Simulation summary

* SnGe3Si8 in P3m1: PET-OMAD-S (machine-learned potential) (remark: without LO-TO splitting) highest-frequency Γ mode without LO–TO splitting 476 cm-1
* Cs3Tl(SO4)2 in P-3m1: r²SCAN (remark: without LO-TO splitting) highest-frequency Γ mode without LO–TO splitting 1182 cm-1
* ordered Ba0.75Sr0.25 in Cmmm: r²SCAN (remark: without LO-TO splitting) highest-frequency Γ mode without LO–TO splitting 81 cm-1
* La2AgSi in Fm-3m: PET-OMAD-S (machine-learned potential) (remark: without LO-TO splitting) highest-frequency Γ mode without LO–TO splitting 185 cm-1